Computed values

r2SCAN+U run on TlMnF6 (P-1, #2) finished: mean Tl Bader volume = 15.2 Å3, mean Mn Bader volume = 7.5 Å3, mean F Bader volume = 14.8 Å3
r2SCAN+SOC run on NaPTeO5 (P-1, #2), free carriers (electrons) finished: largest ratio of power factor to scattering time at 300 K = 8.8 ×10¹⁰ W/(m K² s), largest ratio of power factor to scattering time at 600 K = 16 ×10¹⁰ W/(m K² s), largest ratio of power factor to scattering time at 900 K = 19 ×10¹⁰ W/(m K² s)
r2SCAN+U run on KCo2O4 (Pmmn, #59) finished: shortest Co–O distance = 1.87 Å, shortest K–O distance = 2.62 Å
r²SCAN run on VW2Mo5 (I4/mmm), (101) surface, ending in WMo3 over VWMo2 finished: vacuum work function = 4.63 eV
r2SCAN+U run on MnSO3 (R-3, #148) finished: electron eff. mass (ab plane) = 20 mₑ, effective mass of electrons along the crystallographic c axis = 6.8 mₑ
r²SCAN run on Zr2Au3 (P4/nmm, #129) finished: formation enthalpy = -0.63 eV per atom
r²SCAN run on Nb2Mn3Ga (C2, #5) finished: density of states at the Fermi level = 0.76 per eV per atom
r2SCAN+U run on 12R-Ba4CeMn3O12, absolute temperature 300 K finished: median phonon mean free path for heat conduction = 9.1 nm, median group velocity of heat-carrying phonons = 2.4 km/s, median relaxation time of heat-carrying phonons = 4.6 ps